We ran r2SCAN meta-GGA on FePd<sub>6</sub>Pt (No. 123) and found that its volume of the conventional unit cell is 117.9 Å³ and its number of atoms in the cell is 8. When Pt<sub>6</sub>AgZn (No. 123) is calculated with DFT (PBEsol), the volume of the conventional unit cell (8 atoms) is 119.3 Å³. When AgBaGdTe<sub>3</sub> (No. 63) is calculated with r2SCAN meta-GGA, the volume of the unit cell (Z = 4) is 795.8 Å³. We ran DFT (PBEsol) on BaPdInGa (R3m) and found that its unit cell volume (hexagonal axes, 12 atoms) is 312.7 Å³. When Ti<sub>11</sub>Ni<sub>9</sub>Pt<sub>4</sub> (No. 15) is calculated with r2SCAN meta-GGA, the conventional cell volume is 1329 Å³ and the number of formula units Z is 4. When clinopyroxene CaCoSi<sub>2</sub>O<sub>6</sub> is calculated with PBE+U, the cell volume V is 458.8 Å³ and the number of formula units Z is 4. We ran r2SCAN meta-GGA on NiPt2Zn3 (P-3m1) and found that its unit cell volume is 160.9 Å³ and its number of formula units Z is 2. We ran DFT (PBEsol) on CdI2-type palladium ditelluride and found that its unit cell volume (Z = 1) is 71.69 Å³. When In<sub>3</sub>AlN<sub>2</sub>Sb<sub>2</sub> (No. 8) is calculated with PET-MAD-S 1.6 (machine-learned potential), the cell volume is 353.5 Å³ and the number of formula units Z is 2. We ran optPBE-vdW on PrAuSi (P63mc) and found that its conventional cell volume is 136.5 Å³ and its number of formula units Z is 2. We ran HSE06 hybrid DFT on Ru<sub>3</sub>Si (No. 123) and found that its unit cell volume (4 atoms) is 51.06 Å³ and its volume per atom is 12.77 Å³. When AgSiBO4 (R-3m) is calculated with r2SCAN+rVV10, the volume of the conventional unit cell (hexagonal axes) is 476.7 Å³, the number of formula units Z is 6 and the volume per atom is 11.35 Å³. When LaLuPS (No. 160) is calculated with optB88-vdW, the unit-cell volume (hexagonal axes) is 279.8 Å³ and the number of formula units Z is 3. We ran DFT (PBE) on hafnium oxysulfide (HfOS) (No. 216) and found that its unit-cell volume is 190.2 Å³ and its number of atoms in the cell is 12. When cubic caesium lead bromide (No. 221) is calculated with DFT (PBEsol), the conventional cell volume (Z = 1) is 203.1 Å³. When InPS2 (P-6m2) is calculated with SCAN, the volume of the conventional unit cell (4 atoms) is 81.15 Å³.